Simulation summary

At the PET-MAD-S 1.6 (machine-learned potential) level, GeSn5N8 in Pm, monoclinic shows a unit cell volume of 222.5 Å³, a number of formula units Z of 1 and a volume per atom of 15.90 Å³.

According to r2SCAN+U, CuCdF4 in I4/mcm, tetragonal has a unit cell volume of 292.1 Å³ and a number of atoms in the cell of 24.

According to SevenNet-0 (machine-learned potential), Nb3MoAl4 in P-1, triclinic has a unit cell volume (Z = 2) of 265.6 Å³.

At the r2SCAN meta-GGA level, CdCa4O5 in C2/m, monoclinic shows a unit cell volume (Z = 2) of 274.4 Å³.

At the DFT (PBEsol) level, TiRu4In in F-43m, cubic shows a unit cell volume (24 atoms) of 368.7 Å³.

According to PW91, AgMgAuSn in F-43m, cubic has a unit cell volume of 321.8 Å³ and a number of formula units Z of 4.

According to DFT (PBEsol), TaMoCo5Al in Amm2, orthorhombic has a unit cell volume of 189.1 Å³, a number of formula units Z of 2 and a volume per atom of 11.82 Å³.

At the DFT (PBEsol) level, Ag2CuSbTe4 in I-42m, tetragonal shows a unit cell volume of 484.5 Å³ and a number of formula units Z of 2.

At the r2SCAN meta-GGA level, PbSeO4 in I41/a shows a unit cell volume (24 atoms) of 344.6 Å³ and a volume per atom of 14.36 Å³.

According to PET-MAD-S 1.6 (machine-learned potential), Cs2NaI3 in P-3m1, trigonal has a unit cell volume (6 atoms) of 290.1 Å³.

According to r2SCAN0, Ruddlesden-Popper Ba2ZrO4 in I4/mmm has a unit cell volume (Z = 2) of 233.9 Å³.

At the DFT (PBEsol) level, MgAl2Te4 in I422, tetragonal shows a unit cell volume (Z = 2) of 403.9 Å³.

At the r2SCAN meta-GGA level, WMnCo2 in P2_1/m, monoclinic shows a unit cell volume of 100.0 Å³ and a number of atoms in the cell of 8.

According to DFT-LDA, InGa2AlAs4 in I-4, tetragonal has a unit cell volume of 373.6 Å³ and a number of formula units Z of 2.

At the r2SCAN meta-GGA level, Au2GeSb in R3m, rhombohedral shows a unit cell volume (hexagonal axes) of 261.1 Å³, a number of atoms in the cell of 12 and a volume per atom of 21.76 Å³.

According to r2SCAN meta-GGA, Sr2Zn2Al in Immm, orthorhombic has a unit cell volume (10 atoms) of 264.6 Å³.

According to r2SCANh, ThNiSn in F-43m has a unit cell volume of 280.9 Å³ and a number of atoms in the cell of 12.

According to DFT (PBEsol), PdPtPTe3 in C2/m, monoclinic has a unit cell volume of 535.4 Å³ and a number of formula units Z of 4.

At the r2SCAN meta-GGA level, Y(BF4)F2 in I-4 shows a unit cell volume of 215.4 Å³ and a number of atoms in the cell of 16.

At the PET-MAD-S 1.6 (machine-learned potential) level, Cu3Ni in I4/mmm, tetragonal shows a unit cell volume (Z = 2) of 89.25 Å³.

According to r2SCAN meta-GGA, Cs2KRbIn4O4 in P1, triclinic has a unit cell volume of 316.5 Å³, a number of formula units Z of 1 and a volume per atom of 26.37 Å³.

According to r2SCAN meta-GGA, ZrHg in P4/mmm, tetragonal has a unit cell volume of 42.68 Å³, a number of formula units Z of 1 and a volume per atom of 21.34 Å³.

At the PET-MAD-S 1.6 (machine-learned potential) level, Au2ZnAt4 in I-42m, tetragonal shows a unit cell volume (Z = 2) of 539.4 Å³.

According to r2SCAN meta-GGA, defect chalcopyrite CdAl2Se4 in I-4 has a unit cell volume (14 atoms) of 364.8 Å³ and a volume per atom of 26.06 Å³.